Calculated properties

Q: What does r²SCAN+U give for KCo$_{4}$(PO$_{4}$)$_{3}$ (space group Pnnm)?
A: The energy above hull is 2 meV/atom and the density is 3.78 g/cm³.